Computed values

- Fr2MnCl6 (space group Fm-3m): HISS (remark: other calculations of this phase find no net moment) magnetic moment 3.00 μB/formula unit
- Co1 Fe1 Ge4 Mn2 Y2 (space group C222, #21): MVS (remark: another spin order may be lower) magnetic moment 11.62 μB/formula unit
- Ag1 Ga1 Mg3 Te5 (space group C222, #21): r2SCAN+rVV10 magnetic moment 0.00 μB/formula unit
- Co3 Ni4 Pd1 (space group Cm, #8): HSE06 hybrid DFT (remark: another spin order may be lower) magnetic moment 9.78 μB/formula unit
- Ir1 Li3 Sn1 (space group R3m, #160): r2SCAN meta-GGA magnetic moment 0.00 μB/formula unit
- Mn3 Mo1 S8 (space group R-3m, #166): TM (remark: another spin order may be lower) magnetic moment 9.99 μB/formula unit
- Al1 Au1 Fe8 (space group R3m, #160): r2SCAN meta-GGA magnetic moment 21.26 μB/formula unit
- Co3 Sb1 Si5 (space group P-3m1, #164): r2SCAN meta-GGA magnetic moment 0.00 μB/formula unit